Computed values

ordered Ba₀.₅Sr₀.₅CeO₃ [P2₁/m]
functional: r2SCAN with spin–orbit coupling
magnitude of the valence-band spin splitting: 0.00 meV
valence-band spin-splitting coefficient α: 0.00 eV Å
spin-splitting energy ΔE (CB): 0.00 meV
linear spin-splitting coefficient of the conduction band: 0.00 eV Å

AuInTe₂ [Pccm]
functional: r2SCAN with spin–orbit coupling
magnitude of the valence-band spin splitting: 0.00 meV
valence-band spin-splitting coefficient α: 0.00 eV Å
spin-splitting energy ΔE (CB): 0.00 meV
linear spin-splitting coefficient of the conduction band: 0.00 eV Å

C₂₄H₂₄N₁₀O₂Pd [P1̄]
functional: r2SCAN with spin–orbit coupling
magnitude of the valence-band spin splitting: 0.00 meV
valence-band spin-splitting coefficient α: 0.00 eV Å
spin-splitting energy ΔE (CB): 0.00 meV
linear spin-splitting coefficient of the conduction band: 0.00 eV Å

BiSc₂TaO₈ [Cmmm]
functional: r2SCAN with spin–orbit coupling
magnitude of the valence-band spin splitting: 0.00 meV
valence-band spin-splitting coefficient α: 0.00 eV Å
spin-splitting energy ΔE (CB): 0.00 meV
linear spin-splitting coefficient of the conduction band: 0.00 eV Å

C8H6O2 [P21/c]
functional: r2SCAN with spin–orbit coupling
magnitude of the valence-band spin splitting: 0.00 meV
valence-band spin-splitting coefficient α: 0.00 eV Å
spin-splitting energy ΔE (CB): 0.00 meV
linear spin-splitting coefficient of the conduction band: 0.00 eV Å

CaLu₂O₄ [Fd3̄m]
functional: r2SCAN with spin–orbit coupling
magnitude of the valence-band spin splitting: 0.00 meV
valence-band spin-splitting coefficient α: 0.00 eV Å
spin-splitting energy ΔE (CB): 0.00 meV
linear spin-splitting coefficient of the conduction band: 0.00 eV Å

C₈H₁₈Si₂ [P2₁/c]
functional: r2SCAN with spin–orbit coupling
magnitude of the valence-band spin splitting: 0.00 meV
valence-band spin-splitting coefficient α: 0.00 eV Å
spin-splitting energy ΔE (CB): 0.00 meV
linear spin-splitting coefficient of the conduction band: 0.00 eV Å

PbReO₄Cl [Pmn2₁]
functional: r2SCAN with spin–orbit coupling
magnitude of the valence-band spin splitting: 2 meV
valence-band spin-splitting coefficient α: 0.06 eV Å
spin-splitting energy ΔE (CB): 280 meV
linear spin-splitting coefficient of the conduction band: 0.85 eV Å

Ga₂AtBr [C2/m]
functional: r2SCAN with spin–orbit coupling
magnitude of the valence-band spin splitting: 0.00 meV
valence-band spin-splitting coefficient α: 0.00 eV Å
spin-splitting energy ΔE (CB): 0.00 meV
linear spin-splitting coefficient of the conduction band: 0.00 eV Å

C15H11F2NO [P-1]
functional: r2SCAN with spin–orbit coupling
magnitude of the valence-band spin splitting: 0.00 meV
valence-band spin-splitting coefficient α: 0.00 eV Å
spin-splitting energy ΔE (CB): 0.00 meV
linear spin-splitting coefficient of the conduction band: 0.00 eV Å

C₈H₁₁N₉O₅ [P2₁/m]
functional: r2SCAN with spin–orbit coupling
magnitude of the valence-band spin splitting: 0.00 meV
valence-band spin-splitting coefficient α: 0.00 eV Å
spin-splitting energy ΔE (CB): 0.00 meV
linear spin-splitting coefficient of the conduction band: 0.00 eV Å

C₁₇H₁₆BrNO₃S [P1̄]
functional: r2SCAN with spin–orbit coupling
magnitude of the valence-band spin splitting: 0.00 meV
valence-band spin-splitting coefficient α: 0.00 eV Å
spin-splitting energy ΔE (CB): 0.00 meV
linear spin-splitting coefficient of the conduction band: 0.00 eV Å

RbIn₄Br₅ [I4/m]
functional: r2SCAN with spin–orbit coupling
magnitude of the valence-band spin splitting: 0.00 meV
valence-band spin-splitting coefficient α: 0.00 eV Å
spin-splitting energy ΔE (CB): 0.00 meV
linear spin-splitting coefficient of the conduction band: 0.00 eV Å

MoMn₂P₁₂ [C2/c]
functional: r2SCAN with spin–orbit coupling
magnitude of the valence-band spin splitting: 0.00 meV
valence-band spin-splitting coefficient α: 0.00 eV Å
spin-splitting energy ΔE (CB): 0.00 meV
linear spin-splitting coefficient of the conduction band: 0.00 eV Å

Hf₂ON₂ [P1]
functional: r2SCAN with spin–orbit coupling
magnitude of the valence-band spin splitting: 32 meV
spin-splitting energy ΔE (CB): 0.00 meV
linear spin-splitting coefficient of the conduction band: 0.07 eV Å

Fr₂MgSe₂ [Ibam]
functional: r2SCAN with spin–orbit coupling
magnitude of the valence-band spin splitting: 0.00 meV
valence-band spin-splitting coefficient α: 0.00 eV Å
spin-splitting energy ΔE (CB): 0.00 meV
linear spin-splitting coefficient of the conduction band: 0.00 eV Å

Pt₂In₂O₇ [Fd3̄m]
functional: r2SCAN with spin–orbit coupling
magnitude of the valence-band spin splitting: 0.00 meV
valence-band spin-splitting coefficient α: 0.00 eV Å
spin-splitting energy ΔE (CB): 0.00 meV
linear spin-splitting coefficient of the conduction band: 0.00 eV Å